DFT (r2SCAN) predicts that RuCo2TiSi8 (Pmmm) has a unit cell volume of 165.3 Å³, a number of atoms in the cell of 12 and a volume per atom of 13.78 Å³. r2SCAN+rVV10 predicts that MgSn5Br12 (C2/m, #12) has a unit cell volume of 1172 Å³ and a number of atoms in the cell of 36. DFT (r2SCAN) predicts that Sc6Sn2N (Fm-3m) has a unit cell volume of 723.6 Å³ and a number of atoms in the cell of 36. DFT (PBE) gives Ca3PbF8 (Pm-3m, #221) a unit cell volume (Z = 1) of 179.8 Å³. PET-OMat-S (machine-learned potential) gives Hf4NiPtSi6 (Fmm2) a unit cell volume of 777.0 Å³ and a number of formula units Z of 4. HSE06+D3 gives TlCu2PdO4 (I4/mmm, #139) a unit cell volume (32 atoms) of 403.5 Å³ and a volume per atom of 12.61 Å³. PET-OMAD-S (machine-learned potential) gives MgSc2Al (Fm-3m, #225) a unit cell volume (16 atoms) of 324.7 Å³. r2SCAN+rVV10 predicts that CaSb2Te4 (P-1, #2) has a unit cell volume (28 atoms) of 931.6 Å³. DFT (PBE) predicts that TiCl3 (Pnnm, #58) has a unit cell volume of 380.5 Å³, a number of atoms in the cell of 16 and a volume per atom of 23.78 Å³. SevenNet-0 (machine-learned potential) gives NaGaSSe (I212121, #24) a unit cell volume of 403.8 Å³, a number of formula units Z of 4 and a volume per atom of 25.23 Å³. hybrid DFT (HSE06) gives ordered Mg0.4Cd0.2Zn0.4Se (R3m, #160) a unit cell volume (hexagonal axes, 30 atoms) of 766.8 Å³. PBEsol+D3 gives NaAgIn2S4 (I-4, #82) a unit cell volume of 396.5 Å³ and a number of formula units Z of 2. DFT (PBEsol) gives ScCo2Sn (P4/mmm, #123) a unit cell volume of 57.72 Å³ and a number of formula units Z of 1. DFT (PBE) gives KAgF4 (I4/mcm, #140) a unit cell volume (Z = 4) of 433.4 Å³. DFT (r2SCAN) predicts that AgNi2VS4 (P-42m) has a unit cell volume (8 atoms) of 165.0 Å³ and a volume per atom of 20.63 Å³. DFT (LDA) gives cubic TiS2 (Fd-3m, #227) a unit cell volume (48 atoms) of 855.6 Å³. BEEF-vdW predicts that NbTa5 (Cmmm, #65) has a unit cell volume (Z = 2) of 220.1 Å³. DFT (r2SCAN) gives BeCr2S4 (Fd-3m) a unit cell volume (56 atoms) of 907.8 Å³. PET-OMAD-S (machine-learned potential) predicts that GaAl3As4 (P-4m2, #115) has a unit cell volume of 182.9 Å³ and a number of formula units Z of 1. rVV10 predicts that Pd2GeO6 (C2/m, #12) has a unit cell volume (Z = 2) of 210.8 Å³. MACE-MPA-0 (machine-learned potential) predicts that rammelsbergite (NiAs2) has a unit cell volume (Z = 2) of 99.77 Å³. MACE-MPA-0 (machine-learned potential) predicts that BaSrOsRhO6 (R3, #146) has a unit cell volume (hexagonal axes) of 401.8 Å³, a number of atoms in the cell of 30 and a volume per atom of 13.39 Å³. DFT (r2SCAN) predicts that Ba7Ca5 (C2/m) has a unit cell volume (24 atoms) of 1360 Å³. DFT (PBEsol) gives Mo6SnSi (P4/mmm, #123) a unit cell volume of 123.3 Å³, a number of formula units Z of 1 and a volume per atom of 15.41 Å³.